DFT results

Within r²SCAN+U, tetragonal MgMnFeO₄ in P4₁22 is found to have an electron DOS mass mde of 2.0 m0, a NC (300 K) of 7e+19 per cm³, a CB1–CB2 separation within the CBM spin channel of 0.00 eV, a ΔE from CBM to opposite-spin CBM of 2.13 eV, a hole effective mass of 9.8 m0 and a valence-band density-of-states effective mass of 8.7 m0.
BaLaCuO4 in I4mm was studied in r²SCAN, where its electron DOS mass mde equals 2.9 m0, its NC (300 K) equals 1.3e+20 per cm³, its CB1–CB2 separation within the CBM spin channel equals 0.20 eV, its hole effective mass equals 0.48 m0, its valence-band density-of-states effective mass equals 1.8 m0 and its 300 K effective density of valence-band states NV equals 6.1e+19 per cm³.
Within r²SCAN, Ca5P3F in P63/mcm is found to have an electron DOS mass mde of 3.7 m0, a NC (300 K) of 1.8e+20 per cm³, an energy separation to the next conduction band of 0.00 eV, a hole effective mass of 0.23 m0, a valence-band density-of-states effective mass of 0.24 m0 and a 300 K effective density of valence-band states NV of 2.9e+18 per cm³.
tetragonal SrAu₂Se₂ in I4₁/amd was studied in r²SCAN+rVV10, where its electron DOS mass mde equals 0.73 m0, its NC (300 K) equals 1.6e+19 per cm³, its energy separation to the next conduction band equals 0.00 eV, its hole effective mass equals 0.59 m0, its valence-band density-of-states effective mass equals 1.2 m0 and its 300 K effective density of valence-band states NV equals 3.5e+19 per cm³.
rhombohedral K₂AgIn₃F₁₂ in R3̄m was studied in r²SCAN, where its electron DOS mass mde equals 0.60 m0, its NC (300 K) equals 1.2e+19 per cm³, its energy separation to the next conduction band equals 3.06 eV, its valence-band density-of-states effective mass equals 33 m0, its 300 K effective density of valence-band states NV equals 4.7e+21 per cm³ and its energy spacing of the two uppermost valence bands equals 0.00 eV.
Within r²SCAN+rVV10, rhombohedral SrPuBr₆ in R3̄ is found to have an electron DOS mass mde of 6.3 m0, a NC (300 K) of 4e+20 per cm³, a CB1–CB2 separation within the CBM spin channel of 0.23 eV, a ΔE from CBM to opposite-spin CBM of 1.18 eV, a hole effective mass of 3.1 m0 and a valence-band density-of-states effective mass of 2.5 m0.
monoclinic Rb₂Cu₂MnCl₆ in C2/m was studied in r²SCAN+U+rVV10, where its electron DOS mass mde equals 0.46 m0, its NC (300 K) equals 7.9e+18 per cm³, its CB1–CB2 separation within the CBM spin channel equals 0.77 eV, its hole effective mass equals 5.8 m0, its valence-band density-of-states effective mass equals 7.4 m0 and its 300 K effective density of valence-band states NV equals 5e+20 per cm³.
Within r²SCAN, filled β-cristobalite-type CsTaN₂ is found to have an electron DOS mass mde of 0.77 m0, a NC (300 K) of 1.7e+19 per cm³, an energy separation to the next conduction band of 0.00 eV, a hole effective mass of 0.58 m0, a valence-band density-of-states effective mass of 4.3 m0 and a 300 K effective density of valence-band states NV of 2.3e+20 per cm³.
Within r²SCAN, trigonal KAsP₂O₈ in P3̄ is found to have an electron DOS mass mde of 1.2 m0, a NC (300 K) of 3.5e+19 per cm³, an energy separation to the next conduction band of 3.27 eV, a hole effective mass of 3.3 m0, a valence-band density-of-states effective mass of 5.2 m0 and a 300 K effective density of valence-band states NV of 3e+20 per cm³.
Within r²SCAN+rVV10, monoclinic BaIn₂PaBr₈ in P2/m is found to have an electron DOS mass mde of 7.3 m0, a NC (300 K) of 4.9e+20 per cm³, a CB1–CB2 separation within the CBM spin channel of 0.00 eV, a ΔE from CBM to opposite-spin CBM of 0.49 eV, a valence-band density-of-states effective mass of 13 m0 and a 300 K effective density of valence-band states NV of 1.1e+21 per cm³.
Within r²SCAN+rVV10, monoclinic Tl₄TiSe₄ in P2₁/c is found to have an electron DOS mass mde of 8.1 m0, a NC (300 K) of 5.8e+20 per cm³, an energy separation to the next conduction band of 0.00 eV, a hole effective mass of 3.3 m0, a valence-band density-of-states effective mass of 5.6 m0 and a 300 K effective density of valence-band states NV of 3.3e+20 per cm³.
monoclinic LaAs₂ in Cc was studied in r²SCAN, where its electron DOS mass mde equals 0.61 m0, its NC (300 K) equals 1.2e+19 per cm³, its energy separation to the next conduction band equals 0.03 eV, its hole effective mass equals 0.97 m0, its valence-band density-of-states effective mass equals 0.89 m0 and its 300 K effective density of valence-band states NV equals 2.1e+19 per cm³.